- Sr₄Mg₃Zn in P4/mmm: DFT (r2SCAN) average Bader charge of Sr 1.15 e, average Bader charge of Mg -1.07 e, average Bader charge of Zn -1.42 e
- NaSn₂(AsO₄)₃ in R3̄c: DFT (r2SCAN) average Bader charge of Na 0.91 e, average Bader charge of Sn 2.75 e, average Bader charge of As 2.93 e, average Bader charge of O -1.27 e
- Ba₅IrAg in C2/c: DFT (r2SCAN) average Bader charge of Ba 0.76 e, average Bader charge of Ir -2.22 e, average Bader charge of Ag -1.60 e
- Mg2PtSi2 in C2/m: DFT (r2SCAN) average Bader charge of Mg 1.62 e, average Bader charge of Pt -2.35 e, average Bader charge of Si -0.45 e